HgBaGe₂Se₆ (P1) by hybrid DFT (HSE06) -> computed smallest direct gap 2.42 eV
Pb₂RaF₆ (I4/mmm) by hybrid DFT (HSE06) -> computed smallest direct gap 5.94 eV
silver diphosphide (P2₁/c) by hybrid DFT (HSE06) -> computed smallest direct gap 1.36 eV, density 4.94 g cm⁻³, energy relative to the most stable decomposition products 0 meV/atom; vs measured: density = 5.01 g/cm³
ordered CsI₀.₅Br₂.₅ (P2₁/m) by r2SCAN+rVV10 -> computed smallest direct gap 2.25 eV
cubic cesium lead trifluoride (Pm3̄m) by PBE0 -> computed smallest direct gap 4.60 eV, computed band-gap energy (incl. SOC) 3.47 eV, density 5.72 g cm⁻³, energy relative to the most stable decomposition products 9 meV/atom; vs measured: density = 6 g/cm³
NaRbO (R3̄m) by hybrid DFT (HSE06) -> computed smallest direct gap 2.17 eV
LiNO3 (R-3c) by hybrid DFT (HSE06) -> computed smallest direct gap 5.58 eV
CrAlO₃ (R3̄) by hybrid DFT (HSE06) -> computed smallest direct gap 5.37 eV